Calculated properties

At the r2SCAN level, MnNiAs (space group P4/nmm) shows a magnetic moment of 0.00 μB per formula unit. According to PBEsol, TiHg (space group Pmma) (remark: another spin order may be lower) has a magnetic moment of 1.09 μB per formula unit.